DFT results

Ba2Ge2Se5 (Pnma, No. 62) (at 300 kelvin) was studied in r2SCAN+rVV10, where its κ_lat equals 0.97 W m-1 K-1, its lattice thermal conductivity without isotope scattering equals 1.0 W m-1 K-1, its κ_lat (grain size 100 nm) equals 0.75 W m-1 K-1, its lattice thermal diffusivity equals 0.72 mm²/s, its volumetric heat capacity at constant volume equals 1.36 MJ/(m³ K) and its heat-capacity-weighted mean anharmonic linewidth relative to frequency (%) equals 2.0.
dicalcium cuprate (Immm, No. 71) (at 600 kelvin) was studied in r²SCAN, where its κL,a equals 4.2 W m-1 K-1, its lattice thermal conductivity along the b axis equals 5.6 W m-1 K-1 and its lattice thermal conductivity along the c axis equals 4.7 W m-1 K-1.
SrCaMgAs2 (Cmc21) (at 300 K) was studied in r2SCAN+rVV10, where its κ_lat equals 2.9 W m-1 K-1, its lattice thermal conductivity without isotope scattering equals 2.9 W m-1 K-1, its κ_lat (grain size 100 nm) equals 2.1 W m-1 K-1, its lattice thermal diffusivity equals 1.9 mm²/s, its volumetric heat capacity at constant volume equals 1.49 MJ/(m³ K) and its heat-capacity-weighted mean anharmonic linewidth relative to frequency (%) equals 1.4.
potassium aurate (Pmmm, No. 47) (at 300 kelvin) was studied in r²SCAN, where its κ_lat equals 11 W m-1 K-1, its lattice thermal conductivity without isotope scattering equals 11 W m-1 K-1, its κ_lat (grain size 100 nm) equals 8.7 W m-1 K-1, its lattice thermal diffusivity equals 5.1 mm²/s, its volumetric heat capacity at constant volume equals 2.15 MJ/(m³ K) and its heat-capacity-weighted mean anharmonic linewidth relative to frequency (%) equals 2.3.
cubic praseodymium(III) oxide (at 300 kelvin) was studied in r²SCAN, where its κ_lat equals 9.3 W m-1 K-1, its lattice thermal conductivity without isotope scattering equals 9.3 W m-1 K-1, its κ_lat (grain size 100 nm) equals 4.5 W m-1 K-1, its lattice thermal diffusivity equals 4.7 mm²/s, its volumetric heat capacity at constant volume equals 1.96 MJ/(m³ K) and its heat-capacity-weighted mean anharmonic linewidth relative to frequency (%) equals 1.7.
YbCuW2O8 (P2/c, No. 13) (at 600 kelvin) was studied in r²SCAN, where its κ_lat equals 1.2 W m-1 K-1, its lattice thermal conductivity without isotope scattering equals 1.2 W m-1 K-1, its κ_lat (grain size 100 nm) equals 1.1 W m-1 K-1, its lattice thermal diffusivity equals 0.37 mm²/s, its volumetric heat capacity at constant volume equals 3.15 MJ/(m³ K) and its heat-capacity-weighted mean anharmonic linewidth relative to frequency (%) equals 7.9.
GeSi64 (P-43m, No. 215) (at 600 kelvin) was studied in r²SCAN (remark: metallic, and in good metals electrons carry most of the heat; the lattice part leaves out scattering by electrons, so may be too high), where its κ_lat equals 6.1 W m-1 K-1, its lattice thermal conductivity without isotope scattering equals 6.1 W m-1 K-1, its κ_lat (grain size 100 nm) equals 5.2 W m-1 K-1, its lattice thermal diffusivity equals 3.1 mm²/s, its volumetric heat capacity at constant volume equals 1.95 MJ/(m³ K) and its heat-capacity-weighted mean anharmonic linewidth relative to frequency (%) equals 1.7.
vanadyl hydroxide (C2/c, No. 15) (at 300 kelvin) was studied in r2SCAN+U+rVV10, where its κL,a equals 16 W m-1 K-1, its lattice thermal conductivity along the b axis equals 19 W m-1 K-1 and its lattice thermal conductivity along the c axis equals 29 W m-1 K-1.
Within r2SCAN+rVV10, Sr2TeSe (R-3m, No. 166) (at 600 kelvin) is found to have a κ_lat of 3.6 W m-1 K-1, a lattice thermal conductivity without isotope scattering of 3.6 W m-1 K-1, a κ_lat (grain size 100 nm) of 2.9 W m-1 K-1, a lattice thermal diffusivity of 2.9 mm²/s, a volumetric heat capacity at constant volume of 1.23 MJ/(m³ K) and a heat-capacity-weighted mean anharmonic linewidth relative to frequency (%) of 2.3.
Within r²SCAN, MnAlSi (Pnma) (at 600 K) is found to have a κ_lat of 11 W m-1 K-1, a lattice thermal conductivity without isotope scattering of 11 W m-1 K-1, a κ_lat (grain size 100 nm) of 8.9 W m-1 K-1, a lattice thermal diffusivity of 3.2 mm²/s, a volumetric heat capacity at constant volume of 3.32 MJ/(m³ K) and a heat-capacity-weighted mean anharmonic linewidth relative to frequency (%) of 1.3.